Computed values

Y3AlO6 (Cmc2_1, #36) by r2SCAN0 => unit cell volume 515.2 Å³, number of formula units Z 4
AuIn (Cmcm, #63) by r2SCAN => unit-cell volume 168.6 Å³, number of atoms in the cell 8, volume per atom 21.08 Å³
NbMoCo (P3m1, #156) by r2SCAN => unit cell volume 45.44 Å³, number of formula units Z 1
columbite manganese niobate by r2SCAN0 => volume of the unit cell 418.3 Å³, number of formula units Z 4
RbMnSb (P4/nmm) by PBEsol (remark: not the ground state) => volume of the unit cell (6 atoms) 180.9 Å³
Ag5Al4 (P-1, #2) by EAM (force field) => unit-cell volume 151.8 Å³, number of atoms in the cell 9
PrRu2Si2 (I4/mmm, #139) by PBE => volume of the unit cell (Z = 2) 172.6 Å³, volume per atom 17.26 Å³
Ag2CoSiTe4 (I-42m, #121) by PBEsol => volume of the unit cell (Z = 2) 439.1 Å³
Ba2BiAsO2Te3 (Cm) by PBEsol => cell volume (Z = 2) 501.1 Å³
MgZr3 (I4/mmm, #139) by r2SCAN => volume of the conventional unit cell (Z = 2) 180.1 Å³, volume per atom 22.51 Å³
C10H6Al2F4N4 (C2/m, #12) by rVV10 => cell volume (52 atoms) 607.0 Å³
Co4Al3Fe (Im-3m) by EAM (force field) => conventional cell volume (16 atoms) 200.3 Å³